Calculated properties

Ba3CaRu2O9 (P-3m1) by MACE-MPA-0 (machine-learned potential) → conventional cell volume (15 atoms) 218.2 Å³, volume per atom 14.54 Å³
Bi₂Co₂TaSc (No. 31) by GGA-PBEsol → volume of the conventional unit cell (Z = 2) 223.0 Å³, volume per atom 18.58 Å³
GdIn11Ge6Te36 (P1) by r2SCAN+rVV10 → unit-cell volume (54 atoms) 2020 Å³
NaInTe2 (I4/mcm) by r2SCAN+rVV10 → unit cell volume 493.4 Å³, number of formula units Z 4